{"compound": "monoclinic Na2MnNpSe4", "space_group": "P2/m", "method": "HSE06", "computed E_g^dir [eV]": 1.66}
{"compound": "Cs2Au2Se3", "space_group": "C2/c", "method": "HSE06", "computed E_g^dir [eV]": 2.15, "computed band-gap energy (incl. SOC) [eV]": 2.10, "computed SOC-corrected minimum direct gap [eV]": 2.11}
{"compound": "cubic K2EuIO6", "space_group": "Fm-3m", "method": "HSE06", "computed E_g^dir [eV]": 2.97}
{"compound": "monoclinic K2MoO3S", "space_group": "C2/m", "method": "HSE06", "computed E_g^dir [eV]": 4.04, "computed band-gap energy (incl. SOC) [eV]": 4.03}
{"compound": "orthorhombic indium vanadate", "space_group": "Cmcm", "system": "structure from r2SCAN relaxation", "method": "LC-ωPBE", "computed E_g^dir [eV]": 10.25}
{"compound": "monoclinic Sr2CePaN4", "space_group": "P2/m", "method": "HSE06", "computed E_g^dir [eV]": 0.31}
{"compound": "rhombohedral Be2(BO3)Br", "space_group": "R-3c", "method": "HSE06", "computed E_g^dir [eV]": 6.28, "computed band-gap energy (incl. SOC) [eV]": 6.11, "computed SOC-corrected minimum direct gap [eV]": 6.11}
{"compound": "Rb4NaI5", "space_group": "R-3m", "method": "HSE06", "computed E_g^dir [eV]": 4.77, "computed band-gap energy (incl. SOC) [eV]": 4.44, "computed SOC-corrected minimum direct gap [eV]": 4.44}
{"compound": "orthorhombic FrLaMnSe3", "space_group": "Cmcm", "method": "HSE06", "computed E_g^dir [eV]": 2.91, "computed band-gap energy (incl. SOC) [eV]": 2.88}
{"compound": "monoclinic Na7BiMg2HgTeO12", "space_group": "C2", "method": "HSE06", "computed E_g^dir [eV]": 2.84}
{"compound": "tetragonal NaAgF4", "space_group": "I4/mcm", "method": "HSE06", "computed E_g^dir [eV]": 3.52}
{"compound": "orthorhombic HoScS3", "space_group": "Pnma", "method": "r²SCAN", "remark": "4f levels left out", "computed E_g^dir [eV]": 2.25}
{"compound": "KCd2Zn2As2P", "space_group": "R-3m", "method": "HSE06", "computed E_g^dir [eV]": 0.91, "computed band-gap energy (incl. SOC) [eV]": 0.85}
{"compound": "Sr2YGaCr2O7", "space_group": "Ima2", "method": "HSE06", "computed E_g^dir [eV]": 2.77}
{"compound": "rhombohedral barium magnesium carbonate", "space_group": "R-3m", "method": "HSE06", "computed E_g^dir [eV]": 6.15, "computed band-gap energy (incl. SOC) [eV]": 6.05}
{"compound": "monoclinic Y4C7", "space_group": "P21/c", "method": "r2SCANh", "computed E_g^dir [eV]": 1.34, "theoretical density [g cm⁻³]": 4.60, "formation energy ΔE_cp relative to the most competing phases [meV per atom]": -51}
{"compound": "Fr3Mn2Br7", "space_group": "I4/mmm", "method": "HSE06", "computed E_g^dir [eV]": 4.56, "computed band-gap energy (incl. SOC) [eV]": 4.27}
{"compound": "orthorhombic Fr2Rh3Se4", "space_group": "Fmmm", "method": "HSE06", "computed E_g^dir [eV]": 1.59}
{"compound": "monoclinic K6BrF5", "space_group": "C2/m", "method": "HSE06", "computed E_g^dir [eV]": 6.54, "computed band-gap energy (incl. SOC) [eV]": 6.43, "computed SOC-corrected minimum direct gap [eV]": 6.43}
{"compound": "triclinic yttrium selenite", "space_group": "P-1", "method": "r²SCAN", "computed E_g^dir [eV]": 4.55}
{"compound": "monoclinic Sn2SF2", "space_group": "C2/m", "method": "HSE06", "computed E_g^dir [eV]": 2.28, "computed band-gap energy (incl. SOC) [eV]": 2.08, "computed SOC-corrected minimum direct gap [eV]": 2.27}
{"compound": "tetragonal LuCu2ScO2Se2", "space_group": "P4mm", "method": "HSE06", "computed E_g^dir [eV]": 2.31, "computed band-gap energy (incl. SOC) [eV]": 2.21}
{"compound": "Li2PbMoCl8", "space_group": "P-1", "method": "HSE06", "computed E_g^dir [eV]": 1.55}
{"compound": "In5Br3Cl2", "space_group": "C2/m", "method": "HSE06", "computed E_g^dir [eV]": 1.47, "computed band-gap energy (incl. SOC) [eV]": 1.43}
{"compound": "triclinic KYb(SO4)2", "space_group": "P-1", "method": "r²SCAN", "computed E_g^dir [eV]": 0.69, "computed band-gap energy (incl. SOC) [eV]": 0.71}
{"compound": "tetragonal KLi2I3", "space_group": "P-4m2", "method": "HSE06", "computed E_g^dir [eV]": 4.99, "computed band-gap energy (incl. SOC) [eV]": 4.64, "computed SOC-corrected minimum direct gap [eV]": 4.69}
{"compound": "Li3B7O12", "space_group": "P-1", "method": "r²SCAN", "computed E_g^dir [eV]": 6.27}
{"compound": "SrGa2P2", "space_group": "P63/mmc", "method": "HSE06", "computed E_g^dir [eV]": 1.15, "computed band-gap energy (incl. SOC) [eV]": 0.65}
{"compound": "tetragonal Ba5PtSe4", "space_group": "I4/mmm", "method": "HSE06", "computed E_g^dir [eV]": 1.88, "computed band-gap energy (incl. SOC) [eV]": 1.75, "computed SOC-corrected minimum direct gap [eV]": 1.75}
{"compound": "hexagonal tricalcium silicate", "space_group": "P63mc", "method": "HSE06", "computed E_g^dir [eV]": 4.38}
{"compound": "triclinic CaNpO2(SeO3)2", "space_group": "P-1", "method": "HSE06", "computed E_g^dir [eV]": 3.14}
{"compound": "SrPtSeO6", "space_group": "P312", "method": "HSE06", "computed E_g^dir [eV]": 4.05, "computed band-gap energy (incl. SOC) [eV]": 3.79, "computed SOC-corrected minimum direct gap [eV]": 3.79}